Simulation summary

compound & symmetry & system & theory & remark & result \\
\hline
(11-20)-oriented InSnBr3 surface & R3c, rhombohedral & 4.0 Å thick & r2SCAN & - & surface EA 2.66 eV \\
(0 1 1)-oriented BaYAgSe2S surface & Cmcm, orthorhombic & outermost layer Ag, subsurface Se, from the bulk band edges & r2SCAN+rVV10 & - & surface EA 3.74 eV \\
(1 0 0)-oriented Cu2CdSnSe2S2 surface & Fmm2, orthorhombic & outermost layer CdSnS2, subsurface Cu2Se2, from the bulk band edges & r2SCAN & - & surface EA 4.92 eV \\
(10-110)-oriented TlPrTe2 surface & R-3m, rhombohedral & outermost layer Te, subsurface TlPr, from the bulk band edges & r2SCAN+rVV10 & 4f levels left out & surface EA 3.59 eV \\
(1 0 0)-oriented Cd2HgSSe2 surface & I-4m2, tetragonal & 6.4 Å thick & TASK & - & surface EA 3.64 eV \\
(1 1 0)-oriented pyrochlore Y2Ti2O7 surface & - & outermost layer a half-occupied layer of YTi, subsurface 2 O, from the bulk band edges & r2SCAN & - & surface EA 3.02 eV \\
(10-10)-oriented Fe2(SeO3)3 surface & P6_3/m, hexagonal & outermost layer O, subsurface Se and 2 O, from the bulk band edges & r2SCAN+U & - & surface EA 5.02 eV \\
MgCdSe2 & P-4m2 & (100) surface, ending in MgSe over CdSe, from the bulk band edges & r2SCAN+rVV10 & - & surface EA 4.08 eV \\
(0 0 1)-oriented NaAuS4O14 surface & P2_1/c, monoclinic & outermost layer O, subsurface O, S, O, O and O, from the bulk band edges & r2SCAN & - & surface EA 6.82 eV \\
(11-20)-oriented PtSeTe surface & P3m1, trigonal & 3.9 Å thick & PBEsol & - & surface EA 4.16 eV \\
Ca2PbBr6 & P-31m & (10-11) surface, 9.0 Å film & PBEsol+D3(BJ) & - & surface EA 3.51 eV \\
ordered Mg0.5Zn0.5Sn2O3 & - & isolated sheet & HSE06 & doubtful & EA 2.34 eV \\
(11-20)-oriented delafossite CuInO2 surface & R-3m, rhombohedral & outermost layer CuInO2, subsurface CuInO2, from the bulk band edges & HSE06 & - & surface EA 3.27 eV \\
Gd3NbO7 & Cmcm & (001) surface, ending in 2 O over GdNb, from the bulk band edges & r2SCAN & - & surface EA 1.96 eV \\
(1 0 0)-oriented CaLaAl3O7 surface & P2_1, monoclinic & outermost layer a half-occupied layer of La, subsurface Ca, from the bulk band edges & HSE06 & - & surface EA -1.83 eV \\
(0 1 0)-oriented CuAlTeSe surface & Cc, monoclinic & outermost layer AlTeSe, subsurface Cu, from the bulk band edges & HSE06 & - & surface EA 3.47 eV \\
TlIO4 & I41/a & (100) surface, 8.8 Å film & HISS & - & surface EA 4.18 eV \\
(10-11)-oriented SrZn2As2 surface & P-3m1, trigonal & outermost layer Zn, subsurface As, from the bulk band edges & r2SCAN & - & surface EA 3.01 eV \\
BaCa2Sb2 & P-3m1 & (10-11) surface, ending in Ca over Sb, from the bulk band edges & r2SCAN+rVV10 & - & surface EA 2.15 eV \\
Sr2ZnHfS5 & Cmc21 & (100) surface, ending in half a plane of Sr2ZnHfS5 over Sr2ZnHfS5, from the bulk band edges & r2SCAN & - & surface EA 3.79 eV \\
(1 1 0)-oriented ZnBe3Se4 surface & P-43m, cubic & outermost layer ZnBeSe2, subsurface Se, from the bulk band edges & r2SCAN & - & surface EA 2.84 eV \\
(1 1 0)-oriented BaLa2PdO5 surface & P4/mbm, tetragonal & outermost layer a half-occupied layer of Ba2O2, subsurface La, from the bulk band edges & r2SCAN & - & surface EA 0.66 eV \\
(01-15)-oriented AuCrS2 surface & R-3m, rhombohedral & outermost layer a half-occupied layer of Au, subsurface S, from the bulk band edges & HSE06 & - & surface EA 4.15 eV \\
diopside (CaMgSi2O6) & C2/c, monoclinic & (1 1 0) facet, outermost layer O (out of SiO2), subsurface SiO (out of SiO2) and O, from the bulk band edges & HSE06 & - & surface EA 2.38 eV \\